formula  symmetry  method  result
PdF₅  C2/c  DFT-LDA  unit cell volume 255.5 Å³; number of atoms in the cell 24
TlAgS  Pnma  optB86b-vdW  cell volume (12 atoms) 283.4 Å³; volume per atom 23.62 Å³
IrPtNi₂Al₄  I4mm  r2SCAN-L  unit cell volume 209.6 Å³; number of formula units Z 2
TbBiV₂W₂O₁₂  P2₁  r2SCAN+U  volume of the conventional unit cell 434.5 Å³; number of formula units Z 2
α-N₂O₄  -  r2SCAN+rVV10  volume of the conventional unit cell 438.8 Å³; number of atoms in the cell 36
L12 TiPd₃  -  DFT (PBE)  unit-cell volume (4 atoms) 60.38 Å³
Zr₂SSe₂Te  P3m1  r2SCAN+D3(BJ)  unit cell volume (6 atoms) 158.6 Å³
CdPdSn₂O₇  Cmcm  r2SCAN+rVV10  unit cell volume 503.4 Å³; number of atoms in the cell 44
SiC  P63mc  PBEsol+D3(BJ)  cell volume 327.4 Å³; number of atoms in the cell 32; volume per atom 10.23 Å³
Cs₄RbCl₅  Cmcm  DFT (PBE)  unit-cell volume 2100 Å³; number of formula units Z 4
Sb₂Si₂O₇  C2/m  HSE06 hybrid DFT  volume of the conventional unit cell (Z = 2) 299.8 Å³
ScInZr₄N₆  C2/m  HSE06 hybrid DFT  unit cell volume 286.1 Å³; number of formula units Z 2; volume per atom 11.92 Å³